Computed values

WRh5 (space group Cmcm) | DFT (r2SCAN) | total magnetic moment 0.00 μB per formula unit
Fe3O6W (space group P-1, #2) | PBE+U | total magnetic moment 0.00 μB per formula unit
B1 hafnium nitride | r2SCAN+rVV10 | total magnetic moment 0.00 μB per formula unit
NaS2Sc (space group I4_1/amd, #141) | DFT (r2SCAN) | total magnetic moment 0.00 μB per formula unit
SrCr2P2O10 (space group Fddd) | DFT (r2SCAN) (remark: another spin order may be lower) | total magnetic moment 4.00 μB per formula unit
CoGeMnZn (space group F-43m, #216) | DFT (r2SCAN) | total magnetic moment 4.03 μB per formula unit
Au2BaSn2 (space group P4/nmm, #129) | DFT (r2SCAN) | total magnetic moment 0.00 μB per formula unit
2H-vanadium ditelluride | r2SCAN+rVV10 | total magnetic moment 0.00 μB per formula unit